DFT results

We ran r2SCAN+rVV10 on a learned potential's paths on Ba vacancy diffusion in BaAuAs (P63/mmc) (path: the easiest that leads in all three directions) and found that its 3D migration barrier is 3.35 eV.

We ran r2SCAN on BaCu2Zn (Pmmn) and found that its 450 nm reflectance is 55 %, its 550 nm reflectance is 66 %, its 633 nm reflectance is 67 % and its 650 nm reflectance is 68 %.